{"formula": "Ga2SbTe4", "sg": "P4/nnc", "xc": "r2SCAN+rVV10", "electron density-of-states effective mass [m_e]": 0.42, "conduction-band effective DOS at 300 K [per cm³]": 6.9e+18, "spacing of the two lowest CBs [eV]": 0.00, "hole effective mass [m_e]": 0.55, "hole DOS mass mdh [m_e]": 1.2, "VB effective density of states at 300 K [per cm³]": 3.1e+19}
{"formula": "Ag(110) [Fm-3m]/GaAs(110) [F-43m] interface", "xc": "r2SCAN+rVV10", "shortest nearest-neighbor distance across the interface [Å]": 2.56, "interface dipole potential step ΔV [eV]": -0.393}
{"formula": "Zn7Ti3", "sg": "C2/m", "xc": "DFT-r2SCAN", "minimum Zn–Zn interatomic distance [Å]": 2.60, "Ti–Zn nearest-neighbor distance [Å]": 2.65}
{"formula": "Ba2B2O5", "sg": "P21/c", "xc": "DFT-r2SCAN", "gravimetric heat capacity at constant volume (298 K) [kJ/(kg K)]": 0.404}